Simulation summary

Crystal; Symmetry; Theory; Spectral position of the reflectivity minimum [nm]; Reflectance at the dip [%]
In2Ir3La5; I2_13, no. 199; r²SCAN; 630; 43
SnPdRuMg; F-43m, no. 216; r²SCAN; 480; 36
V3Mn2Fe; P4/mmm; r²SCAN; 700; 47
Sc4AuTeSe2; P2/m, no. 10; r²SCAN; 410; 22
Mg4Ba2Ge3Si; P-4m2, no. 115; r²SCAN; 750; 33
Al2Ni2Y; I4/mmm, no. 139; r²SCAN; 450; 44
InCoMn2C; P4/mmm, no. 123; r²SCAN; 530; 37
ZnPt9Nb2; P4/mmm, no. 123; r²SCAN; 690; 58